{"formula": "rutile molybdenum dioxide", "sg": "P4₂/mnm", "xc": "r2SCAN+U", "Mo local moment [μ_B]": 1.24, "O local moment [μ_B]": -0.06}
{"formula": "Pa₂CrO₇", "sg": "R3̄m", "xc": "r²SCAN", "Cr local moment [μ_B]": 2.09}
{"formula": "PuYCsI₆", "sg": "P312", "xc": "r2SCAN+rVV10", "Y local moment [μ_B]": 0.07, "Pu local moment [μ_B]": 5.57}
{"formula": "VNaK₂OF₅", "sg": "I4mm", "xc": "r2SCAN+U", "V local moment [μ_B]": 0.74, "O local moment [μ_B]": -0.10}
{"formula": "PaCdBr₆", "sg": "C2/m", "xc": "r2SCAN+rVV10", "Pa local moment [μ_B]": 0.97}
{"formula": "Ti3NbFe8", "sg": "R3m", "xc": "r²SCAN", "Nb local moment [μ_B]": -0.68}
{"formula": "PuSr₂KCl₈", "sg": "P2/m", "xc": "r2SCAN+rVV10", "Pu local moment [μ_B]": 4.71}
{"formula": "Ir₄Co₅", "sg": "I4/mmm", "xc": "r²SCAN", "Ir local moment [μ_B]": 0.26}
{"formula": "C₄H₁₀CuN₁₂", "sg": "P2₁/c", "xc": "r2SCAN+rVV10", "Cu local moment [μ_B]": 0.64}
{"formula": "Cr₂AuTe₄", "sg": "Fd3̄m", "xc": "r2SCAN+rVV10", "Au local moment [μ_B]": -0.07, "Cr local moment [μ_B]": 3.10, "Te local moment [μ_B]": -0.16}
{"formula": "VCe₃Tl₃Se₈", "sg": "R3̄m", "xc": "r2SCAN+rVV10", "Ce local moment [μ_B]": 0.75, "V local moment [μ_B]": 1.87}
{"formula": "IrMnAsO₆", "sg": "P3̄1c", "xc": "r2SCAN+U", "Mn local moment [μ_B]": 4.13, "Ir local moment [μ_B]": -0.68, "O local moment [μ_B]": -0.10}
{"formula": "Ni₂YCe₂Si₂", "sg": "R3̄m", "xc": "r²SCAN", "Ce local moment [μ_B]": 0.49, "Ni local moment [μ_B]": -0.07}
{"formula": "BaInTeO6", "sg": "P312", "xc": "r²SCAN", "O local moment [μ_B]": 0.16}
{"formula": "Pt₇MnCa₂P₃", "sg": "I4̄m2", "xc": "r²SCAN", "Mn local moment [μ_B]": 4.29}
{"formula": "CuRbAsCl₆", "sg": "C2", "xc": "r2SCAN+U+rVV10", "Cu local moment [μ_B]": 0.63}
{"formula": "Cs2TaBr2Cl4", "sg": "I4/mmm", "xc": "r2SCAN+rVV10", "Ta local moment [μ_B]": 0.55}
{"formula": "PuYbLi₂F₈", "sg": "I4̄", "xc": "r²SCAN", "Yb local moment [μ_B]": -0.68, "Pu local moment [μ_B]": 4.18}
{"formula": "FeCoFrF₆", "sg": "Imma", "xc": "r2SCAN+U", "Co local moment [μ_B]": -2.61, "Fe local moment [μ_B]": 4.07}
{"formula": "FeSc₃B₇", "sg": "Cmcm", "xc": "r²SCAN", "Fe local moment [μ_B]": 0.21}
{"formula": "C6H14CuN4O12", "sg": "P-1", "xc": "r2SCAN+rVV10", "Cu local moment [μ_B]": 0.72}
{"formula": "Ni₂MgO₄", "sg": "I4₁/amd", "xc": "r2SCAN+U", "Ni local moment [μ_B]": 0.98}
{"formula": "Rh₄Mg₃Pu", "sg": "P4/mmm", "xc": "r²SCAN", "Pu local moment [μ_B]": 4.03, "Rh local moment [μ_B]": -0.10}
{"formula": "Ir₃MgCa₂", "sg": "P6₃/mmc", "xc": "r²SCAN", "Ir local moment [μ_B]": 0.17}
{"formula": "C₁₂H₁₆CuN₂O₈", "sg": "P1̄", "xc": "r2SCAN+rVV10", "N local moment [μ_B]": 0.05, "Cu local moment [μ_B]": 0.70}
{"formula": "PuNa₂Br₂Cl₄", "sg": "C2/m", "xc": "r2SCAN+rVV10", "Pu local moment [μ_B]": 3.89, "Br local moment [μ_B]": -0.03}
{"formula": "ZnPt₅Ni₂Y₂", "sg": "P4/mbm", "xc": "r²SCAN", "Ni local moment [μ_B]": 0.28}
{"formula": "TiMgCsF₆", "sg": "Imma", "xc": "r2SCAN+U", "Ti local moment [μ_B]": 0.72}
{"formula": "Cr₃CoNa₄O₈", "sg": "C2/m", "xc": "r2SCAN+U", "Co local moment [μ_B]": 0.04}
{"formula": "Rh₉FeTa₂", "sg": "P4/mmm", "xc": "r²SCAN", "Fe local moment [μ_B]": 3.42}
{"formula": "MoCoKCl₆", "sg": "C2", "xc": "r2SCAN+U+rVV10", "Co local moment [μ_B]": 2.67, "Mo local moment [μ_B]": -2.15}
{"formula": "Nb₂CrS₆", "sg": "C2/m", "xc": "r2SCAN+rVV10", "Cr local moment [μ_B]": 2.52, "Nb local moment [μ_B]": -0.07}